DFT results

Q: What does HSEsol give for In19CuBi12O48 in P-1?
A: The volume is 14 Å³/atom.